Simulation summary

| Compound | Symmetry | Method | Sommerfeld coefficient γ in r2SCAN [mJ/(mol K²)] |
|---|---|---|---|
| Nb2B2C | R-3m | r2SCAN with the coupling to phonons | 7.25 |
| Ga5Sr | P6/mmm, No. 191 | r2SCAN with the coupling to phonons | 13.97 |